First-principles data

Crystal & Space group & Method & Seebeck coefficient α (undoped, direction of maximum σ, T = 300 K) [μV K⁻¹] & Seebeck coefficient α (undoped, direction of maximum σ, T = 600 K) [μV K⁻¹] & Seebeck coefficient α (undoped, direction of maximum σ, T = 900 K) [μV K⁻¹] & Undoped Seebeck coefficient along the second-best conducting direction at room temperature [μV K⁻¹] & Undoped Seebeck coefficient along the second-best conducting direction at 600 K [μV K⁻¹] & Undoped Seebeck coefficient along the second-best conducting direction at 900 K [μV K⁻¹] \\
\hline
As2Te5 & C2/m & HSE06+SOC & 31 & -7 & -40 & 16 & 21 & 0 \\